{"formula": "Ga3AlN4", "sg": "Pm", "xc": "r²SCAN+rVV10", "calculated density [g/cc]": 5.48, "energy above the convex hull of competing phases [meV atom⁻¹]": 4, "atomization energy per atom [eV atom⁻¹]": 4.95}